Formula	Symmetry	System	Theory	Remark	Result
Au2Ca2Sr3	C2/m	-	r2SCAN meta-GGA	-	calculated band gap with SOC 0.00 eV
LaCm(PO4)2	I-4m2	-	r2SCAN meta-GGA	-	calculated band gap with SOC 3.86 eV
Np2PdRbSe4	Cmcm	-	r2SCAN+rVV10	-	calculated band gap with SOC 0.00 eV
HfPd2Zn3	P6/mmm	-	r2SCAN meta-GGA	-	calculated band gap with SOC 0.00 eV
Al1.875As0.125O3	R-3c	random substitutional alloy	HSE06 hybrid DFT	The semilocal gap was 0.10 eV narrower at other k-points than at the end members' valleys, so the gap is too wide by about that	calculated band gap with SOC 5.03 eV
AgSbTeSe	P4/mmm	-	HSE06 hybrid DFT	-	calculated band gap with SOC 0.00 eV
Zn16Sn16BiAs8P23	P2	-	r2SCANh	-	calculated band gap with SOC 1.24 eV; theoretical density 4.94 g/cc; energy relative to competing phases 14 meV/atom
Sc3Te2	Pnma	-	HSE06 hybrid DFT	-	calculated band gap with SOC 0.00 eV
Pt5BaSi12	C2/m	-	r2SCAN meta-GGA	-	calculated band gap with SOC 0.00 eV
Au3Ag2S3	C2	-	r2SCAN+rVV10	-	calculated band gap with SOC 0.00 eV
Nb5InCa10O24	P1	-	HSE06 hybrid DFT	-	calculated band gap with SOC 4.50 eV
Pa2Br8F	Immm	-	r2SCAN+rVV10	-	calculated band gap with SOC 0.00 eV
Sb2Br9	P-3m1	-	r2SCAN+rVV10	-	calculated band gap with SOC 0.00 eV
Y3CBiN	P-3m1	-	r2SCAN meta-GGA	-	calculated band gap with SOC 0.00 eV
SnCoMg4	Immm	-	r2SCAN meta-GGA	-	calculated band gap with SOC 0.00 eV
Ba24LiSb6I29	Cm	-	HSEsol	-	calculated band gap with SOC 0.67 eV; theoretical density 4.32 g/cc; energy relative to competing phases 40 meV/atom